Task: estimate the a thermal average over PBEsol's bands (fitted to HSE06's) result for AgCdZnAlTe4 (space group I-4) (carriers: electrons).
Answer: HSE06 conductivity effective mass of electrons 0.136 mₑ

Task: estimate the a thermal average over PBEsol's bands (fitted to HSE06's, with spin-orbit coupling) result for ZrGe2O6 (space group P-31m) (carriers: electrons).
Answer: HSE06 conductivity effective mass of electrons 1.014 mₑ

Q: What does a thermal average over PBEsol's bands (fitted to HSE06's) give for ZnGa2GeN4 (space group I-42m)?
A: The HSE06 conductivity effective mass of electrons is 0.208 mₑ.

Task: estimate the a thermal average over PBEsol's bands (fitted to HSE06's) result for AgCd2InS4 (space group I-42m).
Answer: HSE06 conductivity effective mass of electrons 0.180 mₑ